{"formula": "rhombohedral germanium telluride (11-20) with a TiRu (110) overlayer", "xc": "r2SCAN+rVV10", "closest atomic contact across the interface [Å]": 2.51, "potential step due to the interface dipole [eV]": 0.17}
{"formula": "BiZnO2F", "sg": "P4mm", "xc": "r2SCAN+rVV10", "mean force-constant self-term for Bi [N/m]": 230, "mean force-constant self-term for Zn [N/m]": 186, "mean force-constant self-term for O [N/m]": 183, "mean force-constant self-term for F [N/m]": 72}